formula, symmetry, theory, unit cell volume (7 atoms) [Å³]
La2CeAlBr3, P4/mmm, r2SCAN+rVV10, 230.0